Simulation summary

[r2SCAN+rVV10] BaCaCuAl in R3m, no. 160, Va_{Cu}⁰, 28-atom simulation cell: DOS within ~0.4 eV of EF = 0.893 states/eV per atom
[vdW-DF2] Ag2Cu3NiSn2 in Pmm2, no. 25: DOS within ~0.4 eV of EF = 0.354 states/eV per atom
[hybrid DFT (HSE06)] FeAl2 in Fmmm, no. 69: DOS within ~0.4 eV of EF = 0.232 states/eV per atom, maximum site-projected spin moment = 2.566 Bohr magnetons
[TM] Sr2ZnGa3Al4 in P-4m2, no. 115: DOS within ~0.4 eV of EF = 0.257 states/eV per atom
[rVV10] Hf2Sn2Te5S3 in P1, no. 1: DOS within ~0.4 eV of EF = 0.177 states/eV per atom
[optB88-vdW] W2Cu5Pt7Ni2 in I-42m, no. 121: DOS within ~0.4 eV of EF = 0.739 states/eV per atom
[DFT (r2SCAN)] LuScHfC2 in Imm2, no. 44: DOS within ~0.4 eV of EF = 0.353 states/eV per atom, highest Γ-point phonon frequency of the simulation cell = 626.2 1/cm, ΔH_mix relative to Sc2HfC2 (Immm) and Lu2HfC2 (Immm) = 10.16 meV/atom
[DFT (LDA)] Rh2Ni5Al7 in P2/m, no. 10, Ni_{Al}⁰ (site 4 of 4), 28-atom simulation cell: DOS within ~0.4 eV of EF = 0.506 states/eV per atom
[r2SCAN+D3(BJ)-ATM] VRu8 in I4/mmm, no. 139: DOS within ~0.4 eV of EF = 1.110 states/eV per atom
[WC] fluorite-type CoSi2 in Fm-3m, no. 225, Rh_{Si}, 1 of 16 replaced: DOS within ~0.4 eV of EF = 0.359 states/eV per atom
[DFT (r2SCAN)] VFeCoGa in P4/nmm, no. 129 (remark: doubtful: the cells may be in different spin or electronic states, so their differences needn't come from the stated change): DOS within ~0.4 eV of EF = 0.681 states/eV per atom, degree of spin polarisation around EF = -1.24 %, maximum site-projected spin moment = 2.124 Bohr magnetons, energy relative to the F-43m ordering = -19.25 meV/atom
[DFT (PBEsol)] PdPtBi2O8 in P2/m, -0.5% biaxial strain in the (100) plane (remark: doubtful: the cells may differ in a second way, such as a distortion that only some of them made, so their differences needn't come from the stated change): DOS within ~0.4 eV of EF = 0.408 states/eV per atom, E_strained − E_unstrained = 0.653 meV/atom, ⟨σ∥⟩ (tension positive) = -0.786 GPa
[DFT (r2SCAN)] Ba2Mg4CoPt in Amm2, no. 38, Amm2 configuration, 67% heteroatomic pairs: DOS within ~0.4 eV of EF = 0.565 states/eV per atom, degree of spin polarisation around EF = -4.61 %, maximum site-projected spin moment = 1.796 Bohr magnetons
[DFT (LDA)] CoNiGa2 in P4/mmm, 2 + 2 superlattice: DOS within ~0.4 eV of EF = 0.546 states/eV per atom
[rev-vdW-DF2] Ti3C2O in C2/m, no. 12: DOS within ~0.4 eV of EF = 0.344 states/eV per atom
[AM05] merenskyite (PdTe2), Al_{Pd}, 1 of 9 replaced: DOS within ~0.4 eV of EF = 0.475 states/eV per atom
[v2-sregTM] Mn2CoGe in P4/mmm, no. 123: DOS within ~0.4 eV of EF = 0.720 states/eV per atom, degree of spin polarisation around EF = -18.53 %, maximum site-projected spin moment = 2.235 Bohr magnetons
[hybrid DFT (HSE06)] Ti4LiCu in Cmmm, no. 65: DOS within ~0.4 eV of EF = 0.461 states/eV per atom
[DFT (PBEsol)] La2Rh4Zn5In in Cmmm: DOS within ~0.4 eV of EF = 0.578 states/eV per atom, isotropic shear modulus μ (Hill approximation) = 39.77 GPa, isotropic Young's modulus in the Voigt–Reuss–Hill (VRH) scheme = 107.4 GPa, highest Γ-point phonon frequency of the simulation cell = 262.4 1/cm, νH = 0.350, polycrystalline longitudinal sound velocity = 4.421 km s⁻¹
[DFT (PBEsol)] CuNiO2 in Pmmm, 3 + 3 superlattice: DOS within ~0.4 eV of EF = 0.555 states/eV per atom, isotropic shear modulus μ (Hill approximation) = 34.92 GPa, isotropic Young's modulus in the Voigt–Reuss–Hill (VRH) scheme = 98.58 GPa, νH = 0.412, polycrystalline longitudinal sound velocity = 6.053 km s⁻¹, polycrystalline transverse sound velocity = 2.346 km s⁻¹
[v2-sregTM] Y2Ir3PtSi4 in P-4m2, no. 115, Pt_{Si}⁰ (site 3 of 3), 30-atom simulation cell: DOS within ~0.4 eV of EF = 0.494 states/eV per atom
[r2SCAN+D3(BJ)] ZrMoS2SeTe in P1, no. 1: DOS within ~0.4 eV of EF = 0.539 states/eV per atom, ΔH_mix relative to Mo2S2SeTe (Cm) and Zr2S2SeTe (Cm) = 82.79 meV/atom